{"formula": "BaNiO3", "sg": "No. 185", "xc": "r²SCAN+U", "unit cell volume [Å³]": 397.5, "number of formula units Z": 6}
{"formula": "Nb3Cr3N", "sg": "Fd-3m", "xc": "r2SCAN meta-GGA", "unit cell volume [Å³]": 1505, "number of atoms in the cell": 112, "volume per atom [Å³]": 13.44}
{"formula": "TaNbCSe2", "sg": "No. 8", "xc": "r²SCAN+D3(BJ)", "unit-cell volume (Z = 6) [Å³]": 519.1, "volume per atom [Å³]": 17.30}
{"formula": "SrICl", "sg": "No. 189", "xc": "r²SCAN+rVV10", "unit cell volume [Å³]": 273.7, "number of atoms in the cell": 9, "volume per atom [Å³]": 30.41}
{"formula": "β-Lu2Si2O7", "xc": "SevenNet-0 (machine-learned potential)", "unit-cell volume [Å³]": 279.7, "number of atoms in the cell": 22}
{"formula": "RbLiGeF6", "sg": "P312", "xc": "SCAN+rVV10", "unit cell volume (Z = 1) [Å³]": 134.1, "volume per atom [Å³]": 14.90}
{"formula": "Na2SrGeS4", "sg": "No. 161", "xc": "B3LYP", "cell volume (hexagonal axes, 144 atoms) [Å³]": 3554, "volume per atom [Å³]": 24.68}
{"formula": "MnPtNi2", "sg": "No. 12", "xc": "HSE03", "cell volume (Z = 2) [Å³]": 106.7}
{"formula": "KRb2Pb2Cl8", "sg": "P-1", "xc": "r2SCAN meta-GGA", "volume of the conventional unit cell (13 atoms) [Å³]": 544.8}
{"formula": "KHgBi", "sg": "No. 156", "xc": "r²SCAN+rVV10", "unit cell volume (Z = 1) [Å³]": 109.4}
{"formula": "CdHg4Te5", "sg": "No. 44", "xc": "Stillinger-Weber (force field)", "unit cell volume [Å³]": 675.1, "number of formula units Z": 2, "volume per atom [Å³]": 33.75}
{"formula": "TaZrTe4", "sg": "P2/m", "xc": "PBE+D3(BJ)", "volume of the conventional unit cell (6 atoms) [Å³]": 160.0, "volume per atom [Å³]": 26.67}
{"formula": "CuInO2", "sg": "P3m1", "xc": "r2SCAN meta-GGA", "volume of the conventional unit cell (4 atoms) [Å³]": 55.07, "volume per atom [Å³]": 13.77}
{"formula": "Na3Fe5O9", "sg": "No. 15", "xc": "r²SCAN+U+rVV10", "unit cell volume (Z = 4) [Å³]": 849.3}
{"formula": "Hf2NbSn", "sg": "P4/mmm", "xc": "PET-OMat-S (machine-learned potential)", "unit cell volume (4 atoms) [Å³]": 83.93, "volume per atom [Å³]": 20.98}
{"formula": "K2TlCl3", "sg": "No. 71", "xc": "rVV10+SOC", "cell volume V (12 atoms) [Å³]": 373.7}
{"formula": "KBiRu2O6", "sg": "No. 123", "xc": "SevenNet-l3i5 (machine-learned potential)", "unit cell volume (Z = 1) [Å³]": 125.0}
{"formula": "Sr2MgWO6", "sg": "I4/m", "xc": "CHGNet 0.3.0 (machine-learned potential)", "volume of the conventional unit cell (20 atoms) [Å³]": 258.2}
{"formula": "NiPdIn4", "sg": "No. 140", "xc": "r2SCAN meta-GGA", "unit cell volume (Z = 4) [Å³]": 471.8}
{"formula": "AlHf2NbO8", "sg": "No. 82", "xc": "SevenNet-l3i5 (machine-learned potential)", "unit cell volume (24 atoms) [Å³]": 258.1}
{"formula": "YCrO4F", "sg": "No. 12", "xc": "r2SCAN meta-GGA", "volume of the unit cell (Z = 4) [Å³]": 418.0}
{"formula": "CuAg5Zn4Ga2", "sg": "No. 25", "xc": "r2SCAN meta-GGA", "volume of the unit cell (12 atoms) [Å³]": 186.2}
{"formula": "Ca3ZnF8", "sg": "No. 221", "xc": "DFT (PBEsol)", "volume of the conventional unit cell (12 atoms) [Å³]": 150.3}
{"formula": "BaMgRu2O8", "sg": "No. 82", "xc": "r2SCAN meta-GGA", "cell volume [Å³]": 327.2, "number of formula units Z": 2}
{"formula": "BaPb2GeCl8", "sg": "P2/m", "xc": "r²SCAN+rVV10", "volume of the conventional unit cell (Z = 1) [Å³]": 336.0}
{"formula": "PbSnSTe", "sg": "No. 160", "xc": "MACE-MPA-0 (machine-learned potential)", "unit cell volume (hexagonal axes, 12 atoms) [Å³]": 366.9}
{"formula": "Fe7Ni", "sg": "No. 123", "xc": "EAM (force field)", "cell volume [Å³]": 92.15, "number of formula units Z": 1, "volume per atom [Å³]": 11.52}
{"formula": "BaSrTi2O6", "sg": "No. 160", "xc": "PET-OMAD-S (machine-learned potential)", "conventional cell volume (hexagonal axes) [Å³]": 368.7, "number of atoms in the cell": 30}
{"formula": "Sr2MgNiIn6", "sg": "P-3m1", "xc": "SevenNet-0 (machine-learned potential)", "cell volume (Z = 1) [Å³]": 264.3, "volume per atom [Å³]": 26.43}
{"formula": "NaLiZnB2O5", "sg": "P-1", "xc": "r2SCAN meta-GGA", "cell volume (Z = 2) [Å³]": 224.8}
{"formula": "FrTa(PO4)2", "sg": "No. 12", "xc": "r2SCAN meta-GGA", "volume of the conventional unit cell (Z = 2) [Å³]": 417.4}
{"formula": "LiTlO2", "sg": "No. 141", "xc": "r2SCAN meta-GGA", "cell volume (16 atoms) [Å³]": 191.2}